Simulation summary

According to r2SCAN, Ir2SnTe (Pmmn) has a magnetic moment of 0.00 μB per formula unit.